Calculations on La<sub>2</sub>NiCu [Fm-3m, cubic] with HSE06 hybrid DFT (remark: doubtful: it includes the strain energy of another functional's geometry) yield a formation energy of -0.19 eV/atom.
Calculations on In<sub>3</sub>Ga<sub>2</sub>Sn<sub>4</sub> [C2/c, monoclinic] with r2SCAN meta-GGA yield a formation energy of 0.10 eV/atom.
Calculations on Mn<sub>4</sub>Se<sub>5</sub>S [C2/m, monoclinic] with r2SCAN meta-GGA yield a formation energy of -0.76 eV/atom.
Calculations on SrCd4Sn2 [Cmmm] with r2SCAN meta-GGA yield a formation energy of -0.25 eV/atom.
With DFT (PBEsol), we obtain for Cs<sub>2</sub>NaLiZn<sub>2</sub>O<sub>4</sub> [Cm, monoclinic] a formation energy of -1.41 eV/atom.
With rev-vdW-DF2, we obtain for TaNiTe<sub>5</sub> [Cmcm, orthorhombic] (remark: doubtful: it includes the strain energy of another functional's geometry) a formation energy of -0.28 eV/atom.
With r²SCAN+rVV10, we obtain for C<sub>14</sub>H<sub>13</sub>BrO<sub>4</sub> [P-1, triclinic] a formation energy of -0.20 eV/atom.
Calculations on MoPt2-type VNi<sub>2</sub> with PET-OMat-S (machine-learned potential) yield a formation energy of -0.23 eV/atom.
With r2SCAN meta-GGA, we obtain for TbAg2Si2 [I4/mmm] a formation energy of -0.43 eV/atom.
With r²SCAN+rVV10, we obtain for SiSe (silicon monoselenide) [F-43m, cubic] a formation energy of 0.54 eV/atom.
Calculations on BaTiAs<sub>2</sub>O<sub>8</sub> [C2/m, monoclinic] with DFT (PBEsol) yield a formation energy of -2.15 eV/atom.
With r²SCAN+U+rVV10, we obtain for Mn<sub>7</sub>OF<sub>18</sub> [P-1, triclinic] a formation energy of -2.56 eV/atom.
With r2SCAN meta-GGA, we obtain for Sr<sub>2</sub>Pd<sub>2</sub>Zn [Immm, orthorhombic] a formation energy of -0.61 eV/atom.
With r2SCAN meta-GGA, we obtain for Ni2NbAl [Fm-3m] a formation energy of -0.45 eV/atom.
With r2SCAN meta-GGA, we obtain for Cs<sub>2</sub>U<sub>3</sub>O<sub>8</sub>(TeO<sub>3</sub>)<sub>2</sub> [P-1, triclinic] a formation energy of -2.56 eV/atom.
With r2SCAN meta-GGA, we obtain for Ta2AgAl5 [P4/mmm] a formation energy of -0.11 eV/atom.
Calculations on CaLuCuTe3 [P21/m] with r²SCAN+rVV10 yield a formation energy of -1.29 eV/atom.
With BEEF-vdW, we obtain for La<sub>2</sub>CdZnBi<sub>2</sub>O<sub>2</sub> [P-4m2, tetragonal] a formation energy of -1.66 eV/atom.
Calculations on LaCe<sub>2</sub>Pd<sub>2</sub>Cu<sub>2</sub>Si<sub>4</sub> [Immm, orthorhombic] with r2SCAN meta-GGA yield a formation energy of -0.80 eV/atom.
Calculations on LaAgOSe [P4/nmm, tetragonal] with r2SCAN meta-GGA yield a formation energy of -2.25 eV/atom.
Calculations on Fe<sub>2</sub>VS<sub>4</sub> [C2, monoclinic] with r²SCAN+rVV10 yield a formation energy of -0.73 eV/atom.
With PET-OMAD-S (machine-learned potential), we obtain for NbGeTe4 [Cmc21] (remark: doubtful: it includes the strain energy of another functional's geometry) a formation energy of -0.25 eV/atom.
Calculations on RhPt [R-3m, rhombohedral] with RPA@r²SCAN (remark: doubtful: it includes the strain energy of another functional's geometry) yield a formation energy of -0.01 eV/atom.
Calculations on chalcopyrite copper gallium disulfide with MS-B86bl (remark: doubtful: it includes the strain energy of another functional's geometry) yield a formation energy of -0.48 eV/atom.
With DFT-LDA, we obtain for Rb2TiBrCl5 [I4mm] (remark: doubtful: it includes the strain energy of another functional's geometry) a formation energy of -1.97 eV/atom.
Calculations on HfZrNi4 [F-43m] with DFT-LDA (remark: doubtful: it includes the strain energy of another functional's geometry) yield a formation energy of -0.48 eV/atom.
With r2SCAN meta-GGA, we obtain for LaPuZn2As2O2 [P4mm] a formation energy of -1.95 eV/atom.
With r2SCAN meta-GGA, we obtain for BiRuO<sub>4</sub> [P2<sub>1</sub>/c, monoclinic] a formation energy of -1.19 eV/atom.
Calculations on Fr4InSbCl12 [P4/mmm] with r²SCAN+rVV10 yield a formation energy of -1.76 eV/atom.
With r2SCAN meta-GGA, we obtain for La<sub>2</sub>Pd<sub>6</sub>Si [Immm, orthorhombic] a formation energy of -0.88 eV/atom.
Calculations on Gd<sub>2</sub>ZnO<sub>4</sub> [C2/m, monoclinic] with r2SCAN meta-GGA yield a formation energy of -3.07 eV/atom.
With HSE06 hybrid DFT, we obtain for Mn<sub>6</sub>Rh<sub>5</sub>Pd [Cmmm, orthorhombic] (remark: doubtful: it includes the strain energy of another functional's geometry) a formation energy of -0.52 eV/atom.